Simulation summary

Calculations on Ni$_2$TaTi$_3$ in Fmm2 with SevenNet-0 (machine-learned potential) yield a volume of the unit cell of 360.3 Å³, a number of formula units Z of 4 and a volume per atom of 15.01 Å³.
With PET-MAD-S 1.6 (machine-learned potential), we obtain for Cu2HgSnS4 in I-42m a unit cell volume (Z = 2) of 341.5 Å³.
Calculations on α-scandium with PBEsol yield a unit-cell volume (2 atoms) of 47.27 Å³.
With GFN1-xTB (tight binding), we obtain for ZrSi$_7$C$_8$ in P3m1 a conventional cell volume (16 atoms) of 191.5 Å³ and a volume per atom of 11.97 Å³.
With vdW-DF, we obtain for MgCdSSe in P3m1 a unit cell volume of 219.9 Å³ and a number of formula units Z of 2.
With rev-vdW-DF2, we obtain for Sn$_4$InCuAu$_2$ in P2/m a conventional cell volume (8 atoms) of 196.8 Å³.
Calculations on Pd6Au5Al in Immm with r2SCAN yield a volume of the conventional unit cell of 381.8 Å³, a number of formula units Z of 2 and a volume per atom of 15.91 Å³.
With PBEsol, we obtain for Zr$_2$Hf$_3$Sc in P-62m a unit-cell volume of 132.1 Å³ and a number of atoms in the cell of 6.
Calculations on C9H8N4O2S in P-1 with r2SCAN+rVV10 yield a volume of the conventional unit cell of 469.4 Å³ and a number of formula units Z of 2.
With PBEsol, we obtain for WAs in Cmcm a unit cell volume (24 atoms) of 374.4 Å³.
With PET-OMat-S (machine-learned potential), we obtain for silver indium ditelluride in R-3m a volume of the unit cell (hexagonal axes, Z = 3) of 332.4 Å³.
With WC, we obtain for InNiCu$_2$ in F-43m a unit cell volume (Z = 4) of 212.6 Å³ and a volume per atom of 13.28 Å³.
With PBE, we obtain for Hg$_6$AgAu in R-3m a unit-cell volume (hexagonal axes) of 619.3 Å³ and a number of formula units Z of 3.
Calculations on Na$_3$H$_2$F in I4/mmm with vdW-DF-cx yield a conventional cell volume of 167.1 Å³, a number of atoms in the cell of 12 and a volume per atom of 13.92 Å³.
Calculations on TiZr$_3$O$_8$ in I-42m with PET-MAD-S 1.6 (machine-learned potential) yield a unit cell volume of 265.6 Å³ and a number of formula units Z of 2.
Calculations on delafossite AgAlO2 in R-3m with r2SCAN yield a conventional cell volume (hexagonal axes) of 132.1 Å³ and a number of formula units Z of 3.